* NbB4 in Immm: PBEsol elastic Debye temperature 1003 K
* indium gallium sulfide (InGaS2) in C2/m: r2SCAN+D3(BJ) volume 23.9 Å³ per atom
* indium gallium phosphide (In3GaP4) in P-43m, P vacancy (V_P): DD-RSH-CAM (remark: further charges may be stable) transition level above valence band (+3/+1) 0.16 eV, transition level below conduction band (+3/+1) 1.46 eV, transition level above valence band (+1/-1) 1.18 eV, transition level below conduction band (+1/-1) 0.44 eV
* TlNiPdF5 in Imma: r2SCAN+U distance to the next valence band of its spin 1.10 eV
* vanadium telluride (V2Te) in P4/nmm: r2SCAN+rVV10 net magnetic moment 0.00 μB per atom
* gallium arsenide (GaAs) in P42/mnm, (100) slab, 6.9 Å thin film: PBEsol+D3(BJ) surface electron affinity 4.27 eV [measured: GaAs (F-43m): surface electron affinity = 4 eV (single crystal, (100) face, photoemission yield spectroscopy)]
* rubidium potassium iodide (Rb3KI4) in P2/c: r2SCAN+rVV10 mean Bader basin volume (Rb) 30.5 Å³, mean Bader basin volume (K) 23.7 Å³, mean Bader basin volume (I) 64.3 Å³
* rubidium silver titanium selenide (Rb2Ag2TiSe4) in C222: r2SCAN+rVV10 nearest neighbours (Ti–Se) 2.43 Å, nearest neighbours (Ag–Se) 2.63 Å, nearest neighbours (Rb–Se) 3.49 Å
* indium aluminum nitride (InAl2N3) in I-4m2, +3% strain applied along the [110] axis: PBEsol lowest optical phonon at the zone centre (negative if imaginary) 159.5 cm⁻¹, mean lattice thermal conductivity at 300 K 82.96 W/(m K), lattice thermal conductivity across the c axis at 300 K 100.9 W/(m K), mean lattice thermal conductivity at 300 K with a single isotope of each element 83.44 W/(m K)
* tantalum germanide (Ta3Ge) in P42/n, temperature: 600 K: r2SCAN (remark: metallic, and in good metals electrons carry most of the heat; the lattice part leaves out scattering by electrons, so may be too high) lattice thermal conductivity (a) 3.3 W/(m K), lattice thermal conductivity (b) 3.3 W/(m K), lattice thermal conductivity (c) 4.0 W/(m K)
* Pd-Ag-Zn compound Pd8AgZn2 in Immm, (010) slab, 10.3 Å thin film: TASK density of states within about 0.2 eV of the Fermi level 0.917 states/eV per atom
* sodium gallium tungsten nitride (Na3GaWN4) in Pnna: PBEsol density 4.64 g/cm³, energy above competing phases 162 meV/atom